{"formula": "CoFeAlSe4", "sg": "P4122", "xc": "hybrid DFT (HSE06)", "calculated band gap [eV]": 1.8}
{"formula": "FeNb3S6", "sg": "P6322", "xc": "hybrid DFT (HSE06)", "calculated band gap [eV]": 0.0}
{"formula": "CuLaBaTe3", "sg": "#63", "xc": "r²SCAN+rVV10", "calculated band gap [eV]": 1.0}
{"formula": "Au6SiBi2", "sg": "#225", "xc": "hybrid DFT (HSE06)", "calculated band gap [eV]": 0.0}
{"formula": "Np2Ti2O5S2", "sg": "I4/mmm", "xc": "hybrid DFT (HSE06)", "calculated band gap [eV]": 0.5}
{"formula": "Ga5Ba5Si", "sg": "#187", "xc": "DFT (r2SCAN)", "calculated band gap [eV]": 0.0}
{"formula": "CoPdPt2O6", "sg": "Cmmm", "xc": "hybrid DFT (HSE06)", "calculated band gap [eV]": 2.1}
{"formula": "CaBaC4N4S4", "sg": "#5", "xc": "AK13", "calculated band gap [eV]": 4.5}